Simulation summary

When NdOAt (space group P4/nmm) is calculated with rVV10+SOC (remark: another spin order may be lower), the total spin moment per formula unit is 2.98 μB.